| formula | space group | case | theory | result |
|---|---|---|---|---|
| platinum digermanide | Pnnm, no. 58 | - | G0W0@r²SCAN | τe at 2 eV (G₀W₀) 10.5 fs; hot-electron inelastic mean free path at 2 eV calculated with G0W0 8.5 nm; hot-electron inelastic mean free path at 5 eV calculated with G0W0 2.6 nm; τh at 2 eV (G₀W₀) 6.0 fs; G0W0 hole inelastic mean free path at 2 eV 2.9 nm |
| Ni3RhAl4 | P4/mmm | - | G0W0@r²SCAN | τe at 2 eV (G₀W₀) 8.0 fs; hot-electron inelastic mean free path at 2 eV calculated with G0W0 6.5 nm; hot-electron inelastic mean free path at 5 eV calculated with G0W0 2.8 nm; τh at 2 eV (G₀W₀) 6.0 fs; G0W0 hole inelastic mean free path at 2 eV 1.1 nm |
| Y4GeN3 | P6_3/mmc, no. 194 | - | G0W0@r²SCAN | τe at 2 eV (G₀W₀) 6.6 fs; hot-electron inelastic mean free path at 2 eV calculated with G0W0 2.7 nm; hot-electron inelastic mean free path at 5 eV calculated with G0W0 0.8 nm; τh at 2 eV (G₀W₀) 11.9 fs; G0W0 hole inelastic mean free path at 2 eV 3.14 nm |
| HfTiIr6 | P4/mmm | - | G0W0@r²SCAN | τe at 2 eV (G₀W₀) 16.0 fs; hot-electron inelastic mean free path at 2 eV calculated with G0W0 3.5 nm; hot-electron inelastic mean free path at 5 eV calculated with G0W0 1.2 nm; τh at 2 eV (G₀W₀) 5.1 fs; G0W0 hole inelastic mean free path at 2 eV 1.8 nm |
| Ta2V3Si | P6_3/mmc, no. 194 | start: r²SCAN | G0W0@r²SCAN | τe at 2 eV (G₀W₀) 7.6 fs; hot-electron inelastic mean free path at 2 eV calculated with G0W0 1.7 nm; τh at 2 eV (G₀W₀) 3.0 fs; G0W0 hole inelastic mean free path at 2 eV 0.6 nm; hot-electron inelastic mean free path at 5 eV calculated with G0W0 0.4 nm |
| Cu5Zn3Al3 | P3m1, no. 156 | start: r²SCAN | G0W0@r²SCAN | τe at 2 eV (G₀W₀) 19.4 fs; hot-electron inelastic mean free path at 2 eV calculated with G0W0 16.6 nm; τh at 2 eV (G₀W₀) 13.7 fs; G0W0 hole inelastic mean free path at 2 eV 9.4 nm; hot-electron inelastic mean free path at 5 eV calculated with G0W0 3.7 nm |
| LiCa3Ga3 | C2/m, no. 12 | - | G0W0@r²SCAN | τe at 2 eV (G₀W₀) 4.5 fs; hot-electron inelastic mean free path at 2 eV calculated with G0W0 1.2 nm; hot-electron inelastic mean free path at 5 eV calculated with G0W0 0.3 nm; τh at 2 eV (G₀W₀) 1.6 fs; G0W0 hole inelastic mean free path at 2 eV 0.6 nm |
| ScNb | Pm-3m | - | G0W0@r²SCAN | τe at 2 eV (G₀W₀) 3.8 fs; hot-electron inelastic mean free path at 2 eV calculated with G0W0 1.5 nm; hot-electron inelastic mean free path at 5 eV calculated with G0W0 0.4 nm; τh at 2 eV (G₀W₀) 2.5 fs; G0W0 hole inelastic mean free path at 2 eV 0.7 nm |
| PtAu3H | P3m1 | - | G0W0@r²SCAN | τe at 2 eV (G₀W₀) 12.8 fs; hot-electron inelastic mean free path at 2 eV calculated with G0W0 15.2 nm; hot-electron inelastic mean free path at 5 eV calculated with G0W0 3.3 nm; τh at 2 eV (G₀W₀) 12.7 fs; G0W0 hole inelastic mean free path at 2 eV 3.7 nm |
| rock-salt ZrC | Fm-3m | - | G0W0@r²SCAN | τe at 2 eV (G₀W₀) 14.4 fs; hot-electron inelastic mean free path at 2 eV calculated with G0W0 13.9 nm; hot-electron inelastic mean free path at 5 eV calculated with G0W0 2.3 nm; τh at 2 eV (G₀W₀) 12.0 fs; G0W0 hole inelastic mean free path at 2 eV 5.2 nm |
| Ti4Re3 | I4/mmm, no. 139 | start: r²SCAN | G0W0@r²SCAN | τe at 2 eV (G₀W₀) 9.8 fs; hot-electron inelastic mean free path at 2 eV calculated with G0W0 3.6 nm; τh at 2 eV (G₀W₀) 3.8 fs; G0W0 hole inelastic mean free path at 2 eV 1.0 nm; hot-electron inelastic mean free path at 5 eV calculated with G0W0 0.7 nm |
| Mn3FeNi6 | Cm, no. 8 | start: r²SCAN | G0W0@r²SCAN | τe at 2 eV (G₀W₀) 5.4 fs; hot-electron inelastic mean free path at 2 eV calculated with G0W0 1.8 nm; τh at 2 eV (G₀W₀) 4.0 fs; G0W0 hole inelastic mean free path at 2 eV 0.4 nm; hot-electron inelastic mean free path at 5 eV calculated with G0W0 0.9 nm; G₀W₀ majority-to-minority electron IMFP ratio λ↑/λ↓ at 2 eV 23.1 |
| CaHf3S6 | C2/m, no. 12 | start: r²SCAN | G0W0@r²SCAN | τe at 2 eV (G₀W₀) 1.8 fs; hot-electron inelastic mean free path at 2 eV calculated with G0W0 1.0 nm; hot-electron inelastic mean free path at 5 eV calculated with G0W0 0.5 nm |
| Sc2AgAl | Fm-3m | - | G0W0@r²SCAN | τe at 2 eV (G₀W₀) 3.01 fs; hot-electron inelastic mean free path at 2 eV calculated with G0W0 0.9 nm; hot-electron inelastic mean free path at 5 eV calculated with G0W0 0.3 nm; τh at 2 eV (G₀W₀) 2.8 fs; G0W0 hole inelastic mean free path at 2 eV 1.9 nm |
| Ge3SbTe2 | P-3m1, no. 164 | - | G0W0@r²SCAN | τe at 2 eV (G₀W₀) 13.1 fs; hot-electron inelastic mean free path at 2 eV calculated with G0W0 17.6 nm; hot-electron inelastic mean free path at 5 eV calculated with G0W0 2.8 nm; τh at 2 eV (G₀W₀) 9.5 fs; G0W0 hole inelastic mean free path at 2 eV 8.9 nm |